Calculated properties

crystal, space group, theory, result
CaY5In4, P4/mmm, r2SCAN, ρλ along the worst axis 65.9 ×10⁻¹⁶ Ω m²
FePt5Sb, P4/mmm, r2SCAN, ρλ along the worst axis 55.7 ×10⁻¹⁶ Ω m²
GdScGeH, I4/mmm, r2SCAN, ρλ along the worst axis 53.5 ×10⁻¹⁶ Ω m²
LiIr, P-6m2, r2SCAN, ρλ along the worst axis 950 ×10⁻¹⁶ Ω m²
ordered CoAs0.5P0.5, Pmn21, r2SCAN, ρλ along the worst axis 25.6 ×10⁻¹⁶ Ω m²; transport spin polarization 23 %
LiHfPd6, P4/mmm, r2SCAN, ρλ along the worst axis 11.5 ×10⁻¹⁶ Ω m²
Ba2Au3ZnBi4, P-4m2, r²SCAN+rVV10, ρλ along the worst axis 144 ×10⁻¹⁶ Ω m²
Y2MgCu4Ga3, P-4m2, r2SCAN, ρλ along the worst axis 18.3 ×10⁻¹⁶ Ω m²
Ca5YbO6, C2/m, r2SCAN, ρλ along the worst axis 218 ×10⁻¹⁶ Ω m²
Rh2PdSn4, C2/m, r2SCAN, ρλ along the worst axis 31.3 ×10⁻¹⁶ Ω m²
Sr2MgPd2, C2/m, r2SCAN, ρλ along the worst axis 27.8 ×10⁻¹⁶ Ω m²
Zr2Ni6Al, P-3m1, r2SCAN, ρλ along the worst axis 17.0 ×10⁻¹⁶ Ω m²